First-principles data

| compound | symmetry | method | total magnetic moment [μB/formula unit] |
|---|---|---|---|
| orthorhombic SrPtBi | Pnma, orthorhombic | DFT (r2SCAN) | 0.00 |
| TiPdAl | P-62m | DFT (r2SCAN) | 0.20 |